RuCoNiSi6 in Imm2, orthorhombic was studied in DFT-PBE, where its unit cell volume (Z = 2) equals 247.0 Å³.

Mn5Pd in Pmmm, orthorhombic was studied in SevenNet-l3i5 (machine-learned potential), where its unit cell volume (Z = 1) equals 73.10 Å³.

Within r²SCAN+rVV10, CrAt3 in P-31c is found to have a unit cell volume (16 atoms) of 594.4 Å³.

C6H12N2O8S2 in P-1, triclinic was studied in r²SCAN+rVV10, where its volume of the conventional unit cell (60 atoms) equals 562.2 Å³.

Within MEAM (force field), hcp Fe in P63/mmc is found to have a cell volume V (2 atoms) of 23.52 Å³.

KAtCl4 in I4/mcm was studied in r²SCAN+rVV10, where its unit cell volume (24 atoms) equals 757.2 Å³ and its volume per atom equals 31.55 Å³.

Within DFT-r2SCAN, KBaFeH6 in F-43m is found to have a cell volume V (36 atoms) of 488.9 Å³.

EuAg4Ga in Cmmm, orthorhombic was studied in DFT-r2SCAN, where its volume of the conventional unit cell (12 atoms) equals 247.0 Å³ and its volume per atom equals 20.58 Å³.